Calculated properties

r2SCAN meta-GGA gives Mg8Ag2In (space group C2/m, No. 12) a states at the Fermi level of 0.36 per eV per atom.

r2SCAN meta-GGA gives TiSn7O16 (space group Immm) a highest mode slope of 6.0 cm-1/GPa, a highest mode Gruneisen parameter of 1.62, a least Gruneisen parameter of modes from 50 cm-1 of -6.0 and a bulk modulus of 207 GPa.

r2SCAN meta-GGA predicts that HfTa5Mn4 (space group P4/mmm, No. 123) has a reflectance (450 nm) of 58 %, a reflectance (550 nm) of 57 %, a reflectance (633 nm) of 57 % and a reflectance (650 nm) of 57 %.

r2SCAN meta-GGA predicts that Pd2SbO6 (space group P4_2/mnm, No. 136) has an elastic constant (C11) of 237 GPa, an elastic constant (C12) of 188 GPa, an elastic constant (C13) of 169 GPa, an elastic constant (C33) of 440 GPa, an elastic constant (C44) of 85.5 GPa and an elastic constant (C66) of 166 GPa.

r2SCAN+rVV10 gives InAsSe (space group Pnma, No. 62) (T = 600 K) a lattice thermal conductivity (a) of 2.0 W/(m K), a lattice thermal conductivity (b) of 4.9 W/(m K) and a lattice thermal conductivity (c) of 0.46 W/(m K).

r2SCAN meta-GGA predicts that Ho2Au2Sn (space group P4_2/mnm, No. 136) has an energy of formation of -0.94 eV/atom.

r2SCAN meta-GGA predicts that Sc4FeGa3 (space group P4/mmm, No. 123) has a log moment slope with log volume of 1.68 and a hydrostatic bulk modulus of 82.5 GPa.

r2SCAN meta-GGA gives MgPdPt2 (space group P4/mmm) an electrons per atom (filled shells, Pd 4d) of 9.4, a band centre from the Fermi level (filled shells, Pd 4d) of -3.00 eV, an electrons per atom (filled shells, Pt 5d) of 9.1 and a band centre from the Fermi level (filled shells, Pt 5d) of -3.10 eV.